First-principles data

GGA-PBEsol run on lanthanum palladium oxide LaPdO3 (R-3c, no. 167) finished: cell volume V (hexagonal axes, 30 atoms) = 377.1 Å³
vdW-DF3-opt1 run on GaAlNAs (P-4m2, no. 115) finished: cell volume V = 128.8 Å³, number of formula units Z = 2
GGA-PBEsol run on Y-Au-In compound Y3AuIn5 (P-62m, no. 189) finished: cell volume V (9 atoms) = 214.2 Å³
r²SCAN run on CaCu9Zn2 (I41/amd) finished: cell volume V (Z = 4) = 652.8 Å³, volume per atom = 13.60 Å³
r2SCAN+rVV10 run on NaBaP (P-62m) finished: cell volume V = 252.5 Å³, number of atoms in the cell = 9
HSE run on NaAg15Ga16Se24S8 (P1, no. 1) finished: cell volume V (64 atoms) = 1557 Å³
r²SCAN run on molybdenum ruthenium silicide MoRu2Si (P4/mmm, no. 123) finished: cell volume V = 53.67 Å³, number of atoms in the cell = 4
r2SCAN+rVV10 run on barium palladium antimonide BaPdSb2 (Cmcm, no. 63) finished: cell volume V (Z = 4) = 447.8 Å³, volume per atom = 27.99 Å³
r2SCAN+D3(BJ) run on TaNbCSe2 (C2/m, no. 12) finished: cell volume V (20 atoms) = 346.1 Å³
LDA run on aluminum antimonide (R-3m, no. 166) finished: cell volume V (hexagonal axes, Z = 3) = 131.0 Å³
r²SCAN run on BaCa2Cd5Zn (C2/m) finished: cell volume V (Z = 4) = 977.0 Å³, volume per atom = 27.14 Å³
SevenNet-0 (machine-learned potential) run on Ba2ReGeO6 (P-3m1, no. 164) finished: cell volume V = 149.4 Å³, number of formula units Z = 1
r2SCAN+U run on RbFe2OCl5 (P-1, no. 2) finished: cell volume V (18 atoms) = 483.5 Å³
r²SCAN run on MgHfPdZn (F-43m) finished: cell volume V = 271.5 Å³, number of formula units Z = 4
GGA-PBEsol run on ordered InAs0.625Sb0.375 (R3m, no. 160) finished: cell volume V (hexagonal axes) = 1467 Å³, number of atoms in the cell = 48
r²SCAN run on Ti-Fe-Co compound Ti4Fe5Co7 (P-43m, no. 215) finished: cell volume V (Z = 1) = 197.4 Å³, volume per atom = 12.34 Å³
r²SCAN run on Ca-Y-Ag-Al compound CaYAgAl (F-43m, no. 216) finished: cell volume V = 392.6 Å³, number of atoms in the cell = 16
GGA-PBEsol run on Nb-Rh compound Nb4Rh (I4/m, no. 87) finished: cell volume V (Z = 2) = 167.0 Å³, volume per atom = 16.70 Å³
r²SCAN run on Li-Mg-Zn compound LiMg3Zn (Cmcm, no. 63) finished: cell volume V = 373.0 Å³, number of atoms in the cell = 20
r2SCAN-L run on Zr-Zn-Ag compound ZrZnAg2 (I-4m2, no. 119) finished: cell volume V (8 atoms) = 142.2 Å³
PET-OMat-S (machine-learned potential) run on Zr-Ti-Au compound Zr2TiAu (P4/mmm, no. 123) finished: cell volume V = 80.43 Å³, number of atoms in the cell = 4, volume per atom = 20.11 Å³
GGA-PBEsol run on Nb-Ag compound Nb3Ag2 (I4/mmm, no. 139) finished: cell volume V (Z = 2) = 172.0 Å³
r²SCAN run on ordered MnAs0.5P0.5 (Pmmn, no. 59) finished: cell volume V = 127.0 Å³, number of atoms in the cell = 8, volume per atom = 15.87 Å³
r²SCAN run on scandium tin carbide Sc6Sn2C (P-3m1, no. 164) finished: cell volume V = 186.1 Å³, number of formula units Z = 1, volume per atom = 20.67 Å³